DFT results

When In2B2N3As [Pmm2] is calculated with PET-OMat-S (machine-learned potential), the lowest zone-center optical phonon frequency (negative if imaginary) is -334.3 cm⁻¹.

When InGaAlSb3 [P3m1] is calculated with PBE, the lowest zone-center optical phonon frequency (negative if imaginary) is 34.11 cm⁻¹.

When InAl2P2As [P3m1] is calculated with PBEsol, the lowest zone-center optical phonon frequency (negative if imaginary) is 54.19 cm⁻¹, the lattice thermal conductivity at 300 K, averaged over x, y and z is 20.76 W/(m·K), the lattice thermal conductivity κ_⊥ (normal to c) at 300 K is 24.59 W/(m·K), the κ_L,c(300 K) is 13.12 W/(m·K) and the orientation-averaged phonon thermal conductivity at 300 K for isotopically pure material is 20.79 W/(m·K).

When ScGaO3 [I4/mcm] is calculated with MACE-MPA-0+D3(BJ) (machine-learned potential), the lowest zone-center optical phonon frequency (negative if imaginary) is -323.4 cm⁻¹.